YAcPuO6 (P-31c)
functional: r2SCAN+U
electric field gradient V_zz at Y: 7.29 ×10²¹ V/m²
yttrium electric field gradient (EFG) asymmetry parameter: 0.00
electric field gradient V_zz at Ac: 2.51 ×10²¹ V/m²
actinium electric field gradient (EFG) asymmetry parameter: 0.00
electric field gradient V_zz at O: 3.55 ×10²¹ V/m²
oxygen electric field gradient (EFG) asymmetry parameter: 0.38

CsNaSnF6 (P312)
functional: DFT-r2SCAN
electric field gradient V_zz at Cs: -6.44 ×10²¹ V/m²
cesium electric field gradient (EFG) asymmetry parameter: 0.00
unsigned quadrupole coupling constant (QCC) of Cs: 0.534 MHz
position of the highest-frequency peak in the cesium NQR spectrum: 0.114 MHz
electric field gradient V_zz at Na: 0.58 ×10²¹ V/m²
sodium electric field gradient (EFG) asymmetry parameter: 0.00